DFT results

HSE gives a substitutional C impurity at the As site in monoclinic SiAs (site 4i at 0.33 0 0.33) a transition level above valence band (0/-1) of 0.42 eV and a transition level below conduction band (0/-1) of 1.10 eV. HSE gives a substitutional Br impurity at the S site in rhombohedral RbPt2S3 (R-3m, No. 166) a transition level above valence band (+1/0) of 1.20 eV, a transition level below conduction band (+1/0) of 0.97 eV, a transition level above valence band (0/-1) of 1.86 eV and a transition level below conduction band (0/-1) of 0.31 eV. r2SCAN with HSE06 band edges predicts that a substitutional Sb impurity at the Sn site in orthorhombic SrSnO3 (Pnma, No. 62) (remark: further charges may be stable) has a transition level above valence band (+1/0) of 3.51 eV and a transition level below conduction band (+1/0) of 0.02 eV. HSE predicts that a substitutional Cl impurity at the S site in hexagonal KNbS2 (P63/mmc, No. 194) has a transition level above valence band (+1/0) of 0.79 eV and a transition level below conduction band (+1/0) of 0.49 eV. HSE gives a substitutional Mn impurity at the In site in cubic ordered In0.75Al0.25P (P-43m, No. 215) a transition level above valence band (0/-1) of 0.33 eV and a transition level below conduction band (0/-1) of 1.68 eV. DD-RSH-CAM gives a substitutional Al impurity at the Mg site in orthorhombic ordered Mg0.5Zn0.5Se (Pmn21, No. 31) (remark: further charges may be stable) a transition level above valence band (+1/-1) of 3.66 eV and a transition level below conduction band (+1/-1) of 0.16 eV. HSE gives a vacancy of Si next to interstitial H in Si2N2O (Cmc21) (remark: the host may rearrange around v_Si–H_i(+1); the host may rearrange around v_Si–H_i(-1)) a transition level above valence band (+1/-1) of 1.98 eV and a transition level below conduction band (+1/-1) of 4.62 eV. HSE predicts that S on Si's site in olivine-type Mg2SiS4 (Pnma) has a transition level above valence band (-2/-4) of 3.52 eV and a transition level below conduction band (-2/-4) of 0.51 eV. r2SCAN+rVV10 with HSE06 band edges predicts that a substitutional F impurity at the S site in ottemannite Sn2S3 (site 4c at 0.28 0.25 0.71) has a transition level above valence band (+1/-1) of 0.84 eV and a transition level below conduction band (+1/-1) of 0.41 eV. HSE gives a Li interstitial defect in monoclinic V2O3(SeO3)2 (P21/c, No. 14) (remark: further charges may be stable) a transition level above valence band (+1/0) of 2.21 eV and a transition level below conduction band (+1/0) of 1.09 eV. HSE gives a H interstitial defect in orthorhombic CaB4O7 (Pmn21, No. 31) a transition level above valence band (+1/-1) of 4.88 eV and a transition level below conduction band (+1/-1) of 3.71 eV. r2SCAN+rVV10 with HSE06 band edges gives a substitutional As impurity at the Ge site in β-GeS2 (P21/c, No. 14) (site 4e at 0.34 0.5 0.7) a transition level above valence band (+1/0) of 1.62 eV, a transition level below conduction band (+1/0) of 1.85 eV, a transition level above valence band (0/-1) of 2.16 eV and a transition level below conduction band (0/-1) of 1.31 eV. HSE gives a substitutional Na impurity at the Ba site in orthorhombic Ba2Sn (Pnma, No. 62) (site 4c at 0.15 0.25 0.58) a transition level above valence band (0/-1) of 0.00 eV and a transition level below conduction band (0/-1) of 0.36 eV. HSE gives S vacancy in Cu2GaBS4 (I-4) (remark: further charges may be stable) a transition level above valence band (+2/0) of 0.45 eV, a transition level below conduction band (+2/0) of 2.63 eV, a transition level above valence band (0/-1) of 1.93 eV, a transition level below conduction band (0/-1) of 1.15 eV, a transition level above valence band (-1/-2) of 2.21 eV and a transition level below conduction band (-1/-2) of 0.87 eV. r2SCAN+rVV10 with HSE06 band edges gives a substitutional Te impurity at the As site in orthorhombic Ba2SrAs4 (Fdd2, No. 43) (site 16b at 0.09 0.33 1.0) a transition level above valence band (+1/0) of 0.56 eV, a transition level below conduction band (+1/0) of 0.62 eV, a transition level above valence band (0/-1) of 0.84 eV and a transition level below conduction band (0/-1) of 0.34 eV. HSE gives the As–Si complex (As_Ga–Si_Ga) in zinc-blende GaAs (remark: the host may rearrange around As_Ga–Si_Ga(-1); at or just beyond a band edge in HSE06) a transition level above valence band (+1/-1) of 1.35 eV and a transition level below conduction band (+1/-1) of 0.00 eV. HSE predicts that interstitial Li in Hf3N4 (C2/m) has a transition level above valence band (+1/0) of 1.89 eV and a transition level below conduction band (+1/0) of 0.00 eV. r2SCAN with HSE06 band edges predicts that antisite Li on the Ta sublattice in β-Li3TaO4 has a transition level above valence band (-2/-3) of 2.90 eV, a transition level below conduction band (-2/-3) of 3.32 eV, a transition level above valence band (-3/-4) of 3.23 eV and a transition level below conduction band (-3/-4) of 2.98 eV. PBE0 gives C on Al's site next to a vacancy of O in alpha-Al2O3 (R-3c) (remark: C_Al–v_O(-1) can rearrange into a lower defect; C_Al–v_O can rearrange into a lower defect) a transition level above valence band (+1/-1) of 4.96 eV. HSE predicts that antisite Sb on the Ag sublattice in cubic K2AgSb3O9 (Pn-3, No. 201) (remark: further charges may be stable) has a transition level above valence band (+2/+1) of 1.41 eV and a transition level below conduction band (+2/+1) of 1.51 eV. r2SCAN with HSE06 band edges gives a substitutional Nd impurity at the Zn site in orthorhombic ordered Mg0.5Zn0.5S (Pmc21, No. 26) (remark: further charges may be stable; 4f levels left out) a transition level above valence band (+1/0) of 3.41 eV and a transition level below conduction band (+1/0) of 0.47 eV. r2SCAN with HSE06 band edges predicts that Si on B's site in Ba3(BO3)As (P63/mmc) has a transition level above valence band (0/-1) of 1.17 eV and a transition level below conduction band (0/-1) of 1.13 eV. r2SCAN with HSE06 band edges predicts that S on F's site in CaMg(AsO4)F (C2/c) (remark: further charges may be stable) has a transition level above valence band (+3/+1) of 2.28 eV, a transition level below conduction band (+3/+1) of 4.04 eV, a transition level above valence band (+1/0) of 2.95 eV, a transition level below conduction band (+1/0) of 3.37 eV, a transition level above valence band (0/-1) of 3.97 eV and a transition level below conduction band (0/-1) of 2.34 eV. DD-RSH-CAM predicts that a substitutional Al impurity at the Si site in tetragonal AgCuCdSiS4 (I-4, No. 82) has a transition level above valence band (0/-1) of 1.09 eV and a transition level below conduction band (0/-1) of 1.62 eV. HSE gives Si on Hf's site next to Ti on Hf's site in HfSiO4 (I41/amd) a transition level above valence band (+1/0) of 0.69 eV, a transition level below conduction band (+1/0) of 6.55 eV, a transition level above valence band (0/-1) of 3.64 eV, a transition level below conduction band (0/-1) of 3.60 eV, a transition level above valence band (-1/-2) of 5.48 eV and a transition level below conduction band (-1/-2) of 1.76 eV. r2SCAN with HSE06 band edges gives Se on Sb's site in Hf2ZrPt4Sb4 (I-42m) (site 4c at 0 0.5 0) (remark: further charges may be stable) a transition level above valence band (+1/0) of 1.19 eV and a transition level below conduction band (+1/0) of 0.28 eV. HSE gives a substitutional K impurity at the Ba site in orthorhombic Ba2BiInSe5 (Cmc21, No. 36) (site 4a at 0 0.13 0.37) a transition level above valence band (+1/-1) of 0.20 eV and a transition level below conduction band (+1/-1) of 1.58 eV. HSE predicts that a substitutional La impurity at the Zr site in ordered Hf0.5Zr0.5O2 (Pc, No. 7) (an ordered alloy) (remark: the host may rearrange around La_Zr(+1); the host may rearrange around La_Zr(+2)) has a transition level above valence band (+2/+1) of 0.46 eV and a transition level below conduction band (+2/+1) of 5.12 eV. HSE gives a substitutional Mn impurity at the Ga site in wurtzite GaN (P63mc, No. 186) a transition level above valence band (+2/+1) of 0.48 eV, a transition level below conduction band (+2/+1) of 2.72 eV, a transition level above valence band (+1/0) of 0.91 eV, a transition level below conduction band (+1/0) of 2.29 eV, a transition level above valence band (0/-1) of 1.61 eV and a transition level below conduction band (0/-1) of 1.59 eV. In experiments on GaN (P63mc), the defect level above the valence band is 1.8 eV (for Mn, acceptor ionization energy) and the defect level below the conduction band is 1.9 eV (film, for Mn, acceptor, optical threshold, approximate, optical absorption). HSE gives a vacant H site in monoclinic C10H14Cu2I2N4Se2 (P21/c, No. 14) (site 4e at 0.42 0.17 0.08) (remark: further charges may be stable) a transition level above valence band (0/-1) of 2.07 eV and a transition level below conduction band (0/-1) of 1.48 eV. r²SCAN gives the N–Li complex (N_O–Li_i) in monoclinic HfO2 a transition level above valence band (+3/+2) of 0.75 eV and a transition level above valence band (+2/0) of 0.62 eV. DD-RSH-CAM predicts that a vacant O site in monoclinic Bi(HSeO3)(SeO3) (Cc, No. 9) (site 4a at 0.22 0.33 0.62) has a transition level above valence band (+2/+1) of 2.31 eV, a transition level below conduction band (+2/+1) of 3.87 eV, a transition level above valence band (+1/0) of 2.88 eV and a transition level below conduction band (+1/0) of 3.30 eV.